DFT results

| Compound | Space group | System | Method | Remark | Result | measured |
|---|---|---|---|---|---|---|
| MoO3 | Pc, #7 | - | DFT (r2SCAN) | - | elastic constant (C44) 45.9 GPa; elastic constant (C55) 52.3 GPa; elastic constant (C66) 11.9 GPa; elastic constant (C15) 0.4 GPa; elastic constant (C25) -1.0 GPa; elastic constant (C35) -8.5 GPa | - |
| Ag3PdY2 | Pmm2, #25 | - | DFT (r2SCAN) | - | field gradient Vzz (Pd) 6.93 ×10²¹ V/m²; field gradient's asymmetry (Pd) 0.65; quadrupole coupling size (Pd) 111 MHz; highest NQR line (Pd) 31.0 MHz | - |
| α-Dy2S3 | - | - | DFT (r2SCAN) | - | bulk over shear modulus 1.86; longitudinal sound speed 4.77 km/s; transverse sound speed 2.67 km/s; mean sound speed 2.97 km/s; Debye temperature 319 K; minimum lattice thermal conductivity 0.73 W/(m K) | Debye temperature = 370 K (α) |
| CaNpO8Se2 | P-1, #2 | - | r2SCAN+U | - | energy above hull 0.0 meV/atom; density 5.09 g/cm³ | - |
| Sn2PdSr | Cmcm, #63 | - | DFT (r2SCAN) | - | mean Bader charge (Sr) 1.41 e; mean Bader charge (Pd) -0.98 e; mean Bader charge (Sn) -0.21 e | - |
| PaRb2F7(20-1) slab | C2/c, #15 | outermost layer half a plane of F, subsurface half a plane of F and F, from the bulk band edges | DFT (r2SCAN) | - | surface electron affinity 4.45 eV | - |
| CaZr4Rh5 | P4/mmm | - | DFT (r2SCAN) | - | mean Bader charge (Ca) 1.31 e; mean Bader charge (Zr) 1.61 e; mean Bader charge (Rh) -1.55 e | - |
| CsInCl2 | C2/m | - | r2SCAN+rVV10 | - | electron effective mass 0.85 m_e | - |
| RuAgLiCl6 | P-31c, #163 | - | DFT (r2SCAN) | - | energy above hull 1 meV/atom; cohesive energy 3.08 eV/atom; density 3.62 g/cm³ | - |
| Cu2Y2O2SeS | P4mm, #99 | p-type carriers | r2SCAN+SOC | - | highest power factor over relaxation time (300 K) 14 ×10¹⁰ W/(m K² s); highest power factor over relaxation time (600 K) 30 ×10¹⁰ W/(m K² s); highest power factor over relaxation time (900 K) 42 ×10¹⁰ W/(m K² s) | - |
| VWSi2 | Pmma | - | DFT (r2SCAN) | - | density 8.79 g/cm³; energy above competing phases 62 meV/atom; cohesive energy 5.86 eV/atom; states at Fermi level 0.41 per eV per atom | - |
| EuGa2O4 | Ama2 | - | DFT (r2SCAN) | - | nearest neighbours (Ga–O) 1.83 Å; nearest neighbours (Eu–O) 2.44 Å | - |
| AlCu2TeSe2 | Cmc2_1, #36 | - | DFT (r2SCAN) | - | unscreened plasma energy of free electrons 2.39 eV; least unscreened plasma energy over polarisations 1.94 eV; lowest plasmon 1.45 eV; width of clear window above plasmon 1.50 eV; sunlight absorbed by an opaque piece 70 %; daylight through a 10 nm film 87 % | - |
| Fe2TaGa | Fm-3m | - | hybrid DFT (HSE06) | - | calculated band gap 0.00 eV | - |
| C12H14N2O6P2Zn | P-1, #2 | - | hybrid DFT (HSE06) | - | calculated least direct gap 4.05 eV; calculated band gap with spin-orbit coupling 4.03 eV | - |
| amorphous Sn40Ga36Al24 oxide | - | - | r2SCAN+rVV10 | a learned potential made the glass; this method failed its lab check; its conductivities tend to be low | Allen-Feldman thermal conductivity at 300 K 0.863 W/(m K); thermal diffusivity at 300 K 0.343 mm²/s | - |
| Fe2ThGe2 | I4/mmm, #139 | - | DFT (r2SCAN) | - | field gradient Vzz (Ge) 8.88 ×10²¹ V/m²; field gradient's asymmetry (Ge) 0.21; quadrupole coupling size (Ge) 42.1 MHz; highest NQR line (Ge) 6.99 MHz | - |
| Y5SiS4 | I4/m, #87 | - | DFT (r2SCAN) | - | superconducting temperature at other mu star (0.10) 0.39 K; superconducting temperature at other mu star (0.16) 0.00 K | - |
| YAuPb | F-43m | - | r2SCAN+SOC | The undoped crystal's own electrons and holes change the coefficient by 10 μV/K or more up to 10²⁰ per cm³ at 300 K, up to 10²⁰ at 600 K and up to 10²⁰ at 900 K, and the second set's often at heavier doping and lower temperature too. Those values, of which some even have their sign reversed, hang on the overlap, and on giving electrons and holes the same relaxation time. r2SCAN can close a real gap. HSE06 gives these bands no gap | undoped conductivity over relaxation time (300 K) 9.0 ×10¹⁸ per Ω m s; undoped conductivity over relaxation time (600 K) 13 ×10¹⁸ per Ω m s; undoped conductivity over relaxation time (900 K) 18 ×10¹⁸ per Ω m s | - |
| MoTiAs2 | Pmc2_1, #26 | - | DFT (r2SCAN) | - | nearest neighbours (Ti–As) 2.50 Å; nearest neighbours (Mo–As) 2.52 Å | - |
| hoernesite (Mg3(AsO4)2·8H2O) | - | - | r2SCAN+rVV10 | - | volume 8.2 Å³/atom | - |
| AlP1−xAsx (x = 0.631) | F-43m, #216 | statistically disordered mixed crystal | DFT (r2SCAN) | - | mean nearest neighbour distances (Al–P) 2.39 Å; mean nearest neighbour distances (Al–As) 2.45 Å | - |
| K4Er3ScO8 | R-3m | O vacancy, site 18h at 0.16 0.84 0.56 | r2SCAN with HSE06 band edges | further charges may be stable | unpaired electrons (charge +2) 0.00; unpaired electrons (charge +1) 1; unpaired electrons (charge 0) 0.00 | - |
| NpBiN | P4/nmm, #129 | - | DFT (r2SCAN) | - | magnetic moment 1.14 μB/atom | - |
| VMgP2O7 | P2_1/c, #14 | - | r2SCAN+U | - | elastic constant (C44) 54.8 GPa; elastic constant (C55) 67.7 GPa; elastic constant (C66) 89.8 GPa; elastic constant (C15) -18.2 GPa; elastic constant (C25) -24.5 GPa; elastic constant (C35) 24.0 GPa | - |
| non-crystalline Al0.39Sn0.39Zn0.22O1.58 | - | - | r2SCAN with HSE06's shift | a learned potential made the glass | refractive index at 633 nm 1.902 | - |
| Cu2Ir | Immm, #71 | - | DFT (PBEsol) | - | lowest optical phonon at the zone centre (negative if imaginary) 134.3 cm⁻¹; electron-phonon coupling constant λ 0.285; electrons' mean free path at 300 K 12.02 nm | - |
| MgPtCm2O6 | P2_1/c, #14 | - | DFT (r2SCAN) | - | calculated band gap 2.48 eV | - |
| amorphous Sb27Se38Te35 | - | - | r2SCAN+rVV10 | a learned potential made the glass; this method failed its lab check; its conductivities tend to be low | Allen-Feldman thermal conductivity (100 K) 0.152 W/(m K); Allen-Feldman thermal conductivity (150 K) 0.159 W/(m K); Allen-Feldman thermal conductivity (200 K) 0.162 W/(m K); Allen-Feldman thermal conductivity (250 K) 0.163 W/(m K); Allen-Feldman thermal conductivity (400 K) 0.164 W/(m K); Allen-Feldman thermal conductivity (500 K) 0.165 W/(m K) | - |
| non-crystalline Sn0.45Zn0.21Ga0.2Zr0.14O1.69 | - | - | r2SCAN with HSE06's shift | a learned potential made the glass | refractive index at 633 nm 2.046 | - |
| HgAg2GeTe3S | Cm, #8 | - | r2SCAN+rVV10 | - | volume 29.0 Å³/atom | - |
| IrSiS | P2_1/c, #14 | - | DFT (r2SCAN) | - | calculated band gap 1.29 eV | - |